Computed values

## CaCd2P2 (space group P-3m1), +2% biaxial strain in the (0001) plane
DFT-PBEsol results
remark: doubtful
mean electronic relative permittivity: 12.69
long-wavelength refractive index (mean over directions): 3.562

## 2H-MoS2 (space group P63/mmc), at 300 K
r²SCAN+rVV10 results
lattice thermal conductivity: 66 W/(m K)
isotopically pure lattice thermal conductivity: 78 W/(m K)
lattice thermal conductivity in 100 nm grains: 27 W/(m K)
lattice thermal diffusivity: 35 mm²/s
isochoric heat capacity: 1.90 MJ/(m³ K)
heat capacity weighted anharmonic linewidth percent of frequency: 0.21
experimental value: thermal conductivity 52 W/(m K) (298 K, few-layer)

## AgAlTe2 (space group Amm2)
DFT-PBEsol results
lowest optical phonon at the zone centre (negative if imaginary): 16.72 cm⁻¹
reflectance at 589 nm: 31.65 %
refractive index at 589 nm: 3.421
extinction coefficient at 589 nm: 0.691
refractive index at 193 nm: 1.261
extinction coefficient at 193 nm: 2.085

## tetragonal GeSi4C5 (space group I-4m2, #119)
PET-OMAD-S (machine-learned potential) results
elastic constant C44: 211.5 GPa
Poisson's ratio (Hill average): 0.184
Vickers hardness (empirical estimate): 24.87 GPa
longitudinal speed of sound in a polycrystal: 10.55 km/s
transverse speed of sound in a polycrystal: 6.563 km/s
elastic Debye temperature: 979.1 K